When AlBi2FeO6 (R3) is calculated with PBE (remark: other calculations of this phase find no net moment), the total magnetization per formula unit is 5.0 μB.
We ran r²SCAN on K4BaO(CN2)2 (C2/m) and found that its magnetic moment is 0.00 μB per formula unit.
When BPS2Se2 (P1) is calculated with r2SCAN+rVV10, the net magnetic moment is 0.00 μB/formula unit.
When yttrium tritelluride (YTe3) (Cmcm) is calculated with r2SCAN+rVV10, the magnetic moment per formula unit is 0.00 μB.
When Mn2CdSi (P4/mmm) is calculated with rVV10 (remark: another spin order may be lower), the net magnetic moment is 4.38 μB per formula unit.
We ran r2SCAN+rVV10 on BaNiO2 (Cmcm) and found that its magnetic moment is 0.00 μB per formula unit.
When LaMnGa (P4/nmm) is calculated with r²SCAN (remark: not the ground state), the magnetic moment is 3.53 μB/formula unit.
We ran r2SCAN+rVV10 on CaGaI3 (Cmcm) and found that its magnetic moment per formula unit is 0.00 μB.
When CeSb2U (P-3m1) is calculated with r²SCAN, the magnetic moment per formula unit is 4.0 μB.
We ran r²SCAN on Ga2HfMgN4 (I-42m) and found that its total magnetic moment is 0.00 μB per formula unit.
When Ba2CuF14MgV2 (C2/c) is calculated with r2SCAN+U, the net moment is 3.0 μB/formula unit.
When boron nitride (BN) (Imm2) is calculated with r²SCAN, the magnetic moment is 0.00 μB per formula unit.
When HgI4U (C2/c) is calculated with r2SCAN+rVV10, the total magnetic moment is 0.00 μB/formula unit.
When antifluorite Rb2O (Fm-3m) is calculated with r2SCANh, the magnetic moment per formula unit is 0.00 μB.
We ran r2SCAN+rVV10 on cobalt aluminide (CoAl) (P3m1) (remark: another spin order may be lower) and found that its magnetic moment per formula unit is 1.36 μB.
We ran r²SCAN on Co3As (Pm-3n) (remark: another spin order may be lower) and found that its total spin moment is 4.87 μB per formula unit.
When NiSn4Sr (Cmcm) is calculated with PBE, the total magnetic moment per formula unit is 0.00 μB.
When Ti3Cr2N5 (Immm) is calculated with r²SCAN (remark: another spin order may be lower), the magnetic moment per formula unit is 4.46 μB.
When MnRhPd2 (P4/mmm) is calculated with r²SCAN, the total magnetic moment per formula unit is 0.00 μB.
When AgBO4Zn2 (I-42m) is calculated with HSE06, the net moment is 0.00 μB/formula unit.
We ran r2SCAN+rVV10 on Cd2Sr (P6/mmm) and found that its total magnetic moment is 0.00 μB/formula unit.
We ran AM05 on Co5Ge (P2/m) (remark: another spin order may be lower) and found that its magnetic moment is 6.52 μB/formula unit.
We ran r²SCAN on MgSc2F8 (Amm2) and found that its magnetic moment is 0.00 μB per formula unit.
We ran PBE on B2 ruthenium aluminide and found that its magnetic moment is 0.00 μB/formula unit.